With DFT (r2SCAN), we obtain for RaPb2BrF5 (P4/nmm) a density-of-states mass of conduction electrons of 0.49 m₀, a CB effective density of states at 300 K of 8.7e+18 per cm³, a ΔE to next CB of 1.06 eV, an effective mass of holes of 2.3 m₀, a hole DOS mass mdh of 5.5 m₀ and a NV (300 K) of 3.3e+20 per cm³.

Calculations on Li5MoBr8 (Cmmm) with r²SCAN+U yield a density-of-states mass of conduction electrons of 17 m₀, a CB effective density of states at 300 K of 1.8e+21 per cm³, a splitting between the lowest CB and the next like-spin CB of 0.00 eV, an effective mass of holes of 22 m₀, a hole DOS mass mdh of 14 m₀ and a NV (300 K) of 1.4e+21 per cm³.